{"formula": "Pb3EuI8", "sg": "R-3m, no. 166", "xc": "r²SCAN+rVV10", "average volume per atom [Å^3/atom]": 42.7}
{"formula": "RbKSrCr2O8", "sg": "R3m, no. 160", "case": "+1.5% biaxial strain parallel to (0001)", "xc": "r²SCAN+rVV10", "strain energy [meV atom⁻¹]": 1.757, "average in-plane stress (σxx + σyy)/2 (tensile > 0) [GPa]": 1.226}
{"formula": "HgMo3Se6(001)", "sg": "C2/m, no. 12", "xc": "r²SCAN+rVV10", "valence band maximum below the vacuum level [eV]": 5.23}
{"formula": "ordered Hf0.5Ti1.5Sn", "sg": "P3m1, no. 156", "xc": "PET-MAD-S 1.6 (machine-learned potential)", "transverse sound velocity vt of the polycrystalline aggregate [km s⁻¹]": 2.652, "Debye temperature ΘD from the average sound velocity [K]": 330.1}
{"formula": "Sr12Ga6Sn", "sg": "Im-3, no. 204", "xc": "DFT-r2SCAN", "mean Sr Bader volume [Å3]": 26.4, "mean Ga Bader volume [Å3]": 44.6, "mean Sn Bader volume [Å3]": 77.5}
{"formula": "SrPa(BO3)2", "sg": "R-3, no. 148", "xc": "DFT-r2SCAN", "energy above the convex hull [meV atom⁻¹]": 59, "cohesive energy Ec [eV per atom]": 6.92, "crystallographic density Dx [g/cc]": 5.34, "E_form (SOC) [eV per atom]": -3.155}
{"formula": "Sr2InSn(100)", "sg": "P2_1/m, no. 11", "case": "18.7 Å thick film", "xc": "DFT-PBEsol", "mean density of states in a window of roughly ±0.2 eV centred on EF [states/eV per atom]": 0.608}
{"formula": "CsBa2As5", "sg": "Cmc2_1, no. 36", "xc": "r²SCAN+rVV10", "modulus of rigidity [GPa]": 16, "Young's modulus [GPa]": 42}